Ni19Ge12 (C2); r2SCAN meta-GGA; states at the Fermi level per eV per atom of its element (Ni 3d): 0.65; states at the Fermi level per eV per atom of its element (Ge 4s): 0.043; states at the Fermi level per eV per atom of its element (Ge 4p): 0.34
Mn-Rh-Ir compound MnRh$_{2}$Ir (I4/mmm); r2SCAN meta-GGA; resistivity times mean free path along worst axis: 29.2 ×10⁻¹⁶ Ω m²
Rh-Pt-Cu compound RhPt$_{2}$Cu$_{5}$ (I4/mmm); r2SCAN meta-GGA; plasma frequency: 5.36 eV; rms Fermi velocity: 4.13 ×10⁵ m/s; resistivity times mean free path: 8.11 ×10⁻¹⁶ Ω m²; lowest plasma frequency: 5.35 eV; highest plasma frequency: 5.38 eV; resistivity times mean free path along best axis: 8.08 ×10⁻¹⁶ Ω m²
columbite-type V$_{2}$MgO$_{6}$, interstitial H atom, in the growth that favours it most; r2SCAN with HSE06 band edges; formation energy with Fermi level in mid gap: -0.30 eV